Li3AlSiO5 [Pna21]
functional: r²SCAN
remark: signs depend on the cell's orientation
piezoelectric stress coefficient (e15): -0.20 C/m²
piezoelectric stress coefficient (e24): -0.24 C/m²
piezoelectric stress coefficient (e31): -0.36 C/m²
piezoelectric stress coefficient (e32): -0.35 C/m²
piezoelectric stress coefficient (e33): 1.06 C/m²

BaAs2O6 [C2/c], +0.75% uniaxial strain parallel to [001]
functional: PBEsol
mean electron effective mass: 0.47 m_e

orthorhombic MgGeN2(010)/spinel MgIn2S4(100) junction
functional: r2SCAN+rVV10
work of separation: 1.15 J/m²
shortest distance across: 2.00 Å
interface dipole: -0.96 eV

V3O5F [Pm]
functional: r2SCAN+U
mean Bader charge (V): 2.16 e
mean Bader charge (O): -1.14 e
mean Bader charge (F): -0.77 e

Nb2S9 (01-1) surface [P-1], top layer 3 S, then S
functional: r2SCAN+rVV10
tensile surface stress averaged over directions: 0.0 N/m

SmVO3 [Pnma], (001) surface, 8.1 Å film
functional: PBEsol
work function: 3.67 eV

Ag3(AsO4)2 [P1]
functional: r2SCAN shifted to the HSE06 gap
refractive index at 589 nm (at 3° from a): 2.83
refractive index at 589 nm (at 18° from c): 2.81
refractive index at 589 nm (at 23° from b): 3.25

MgAl2SiN4 [I-42m], neutral N-site vacancy, μ_N at the N-rich limit
functional: r²SCAN
unrelaxed formation energy: 6.28 eV
change of net moment: 1 μB

TiSeTe [F-43m]
functional: r²SCAN
remark: without LO-TO splitting
highest zone-center phonon frequency: 282 cm-1

MnFe2Sn3 [Cmmm]
functional: PBEsol+DMFT
theoretical band gap: 0.00 eV

C10H10CuN2O4 [P-1]
functional: r2SCAN+rVV10
net magnetic moment: 0.00 μB/atom

cubic CsK2Sb, Sb-site vacancy
functional: HSE06
transition level above valence band (+2/+1): 0.55 eV
transition level below conduction band (+2/+1): 1.22 eV
transition level above valence band (+1/0): 1.76 eV
transition level below conduction band (+1/0): 0.01 eV

Ba4Co2Se4I5 [I4/m]
functional: r2SCAN+rVV10
nearest neighbours (Co–Se): 2.33 Å
nearest neighbours (Ba–Se): 3.25 Å
nearest neighbours (Ba–I): 3.53 Å

ZnGeO3 [Amm2]
functional: PBEsol
lowest optical phonon at the zone centre (negative if imaginary): 42.18 cm⁻¹

Ba5Nb4O15 [P-3m1], Sb replacing Nb (3-fold site), 1/4 substitution
functional: r²SCAN
substitution energy: 5.67 eV

SmCo2P2 [I4/mmm], -1.6% uniaxial strain parallel to [001]
functional: BEEF-vdW
volume: 14.7 Å³/atom